Computed values

- Li3Bi (trilithium bismuthide) in P63/mmc: PBEsol cell volume (Z = 2) 164.2 Å³